Simulation summary

compound  symmetry  case  functional  remark  result
hexagonal LaFe₂Ni₃  P6/mmm  -  r2SCAN with spin–orbit coupling  -  m_L(Fe) with spins along the c direction 0.034 Bohr magnetons; m_L(Ni) with spins along the c direction 0.042 Bohr magnetons; μ_orb of Ni (spins ∥ a) 0.045 Bohr magnetons
tetragonal AgMg₂GaTe₄  I4̄2m  Ag 3d5/2 core level  DFT-HSE06  -  BE relative to the VBM 365.23 eV
orthorhombic Ag₇Zn₃Ga₂  Fmmm  -  DFT-r2SCAN  metallic, and in good metals electrons carry most of the heat  K/μ 5.10; speed of sound (longitudinal) 3.64 km s⁻¹; shear wave velocity 1.43 km s⁻¹; average acoustic velocity 1.63 km s⁻¹; Debye temp. 191 K; κ_L,min 0.56 W/mK
orthorhombic TlCu₂TaS₄  Ama2  -  r2SCAN with spin–orbit coupling  -  undoped Seebeck coefficient at 900 K in the density-of-states scattering model -215 μV/K
ThCr2Si2-type ScCo₂Si₂ (101) surface  -  terminated by half a plane of Sc, with Co beneath  DFT-r2SCAN  -  electron work function 3.81 eV
tetragonal Ru₂NiCu (110) surface  P4/mmm  5.4 Å slab  vdW-DF3-opt2  -  electron work function 5.13 eV
monoclinic Rb₃Cu₂NiF₉  C2  -  r2SCAN+U  -  minimum copper–fluorine bond distance d_min 1.89 angstrom; minimum nickel–fluorine bond distance d_min 1.97 angstrom; minimum rubidium–fluorine bond distance d_min 2.82 angstrom
cubic Ti₇SiN₈  Fm3̄m  -  DFT-HSE06  -  theoretical bandgap energy 0.00 eV
monoclinic Cu₂NiO₃  C2/c  -  r2SCAN+U  -  magnetic moment 0.00 Bohr magnetons per atom
tetragonal TbVO₄  I4₁/amd  -  DFT-HSE06  -  formation energy from the elements -3.15 eV/atom
tetragonal Ce₂FeRuSi₂  P4̄m2  -  mBEEF  doubtful: it includes the strain energy of another functional's geometry  formation energy from the elements -0.62 eV/atom
CaPt2Al9  I41/amd  -  DFT-r2SCAN  -  electric field gradient V_zz at Ca -0.34 ×10²¹ V/m²; asymmetry parameter η of the Ca EFG tensor 0.00; Ca quadrupolar coupling constant C_Q (absolute value) 0.339 MHz; max. NQR freq. (Ca) 0.073 MHz